First-principles data

[LDA] ScPdP (P31m), Ag substituting for Pd, 1 in 9 (remark: doubtful: the average over energy may be far from the value at the Fermi level itself, and can even change the other way): electronic density of states near the Fermi level (within about 0.4 eV) = 0.239 states/eV per atom
[r2SCAN] Pd₇SiAl₈ (I4/mmm, No. 139), dopants close together: electronic density of states near the Fermi level (within about 0.4 eV) = 0.256 states/eV per atom